Computed values

## Wadsley–Roth Nb12WO33
hybrid DFT (HSE06) results
shortest Nb nearest-neighbour distance: 1.772 Å
largest Nb–ligand distance in the first coordination shell: 2.282 Å